Simulation summary

HfZrAg$_8$ (C2/m) | hybrid DFT (HSE06) | conventional cell volume: 367.8 Å³ | number of formula units Z: 2
BaHfCl6 (P-31c) | r2SCAN+rVV10 | cell volume: 491.5 Å³ | number of atoms in the cell: 16